Simulation summary

Li2CaPbO4 in I-42m
functional: GGA-PBEsol
unit-cell volume: 196.1 Å³
number of formula units Z: 2

trigonal RhCoCu₂O₄ in #164
functional: r²SCAN
unit-cell volume (Z = 1): 85.68 Å³
volume per atom: 10.71 Å³